{"compound": "ThRu3B2", "space_group": "P6/mmm", "method": "r²SCAN", "formation energy from the elements [eV atom⁻¹]": -0.55}
{"compound": "InGaB2N4", "space_group": "I-4, No. 82", "method": "PET-OMAD-S (machine-learned potential)", "formation energy from the elements [eV atom⁻¹]": -0.55}
{"compound": "Fe2CrVO6", "space_group": "R3, No. 146", "method": "r²SCAN", "formation energy from the elements [eV atom⁻¹]": -2.12}
{"compound": "CdPb2S2Se", "space_group": "I4/mmm", "method": "GGA-PBE", "formation energy from the elements [eV atom⁻¹]": -0.51}
{"compound": "GeS2", "space_group": "P42/nmc", "method": "r2SCAN+D4", "formation energy from the elements [eV atom⁻¹]": -0.37, "measured": "GeS2 (phase not stated): formation enthalpy -125.4 kJ/mol (298 K)"}
{"compound": "AlInN2", "space_group": "R-3m, No. 166", "method": "GGA-PBE", "remark": "doubtful: it includes the strain energy of another functional's geometry", "formation energy from the elements [eV atom⁻¹]": -0.28}
{"compound": "GaCrS3", "space_group": "C2/m, No. 12", "method": "GGA-PBE", "formation energy from the elements [eV atom⁻¹]": -0.66}
{"compound": "RbPtH", "space_group": "P4/mmm", "method": "r2SCAN+rVV10", "formation energy from the elements [eV atom⁻¹]": -0.09}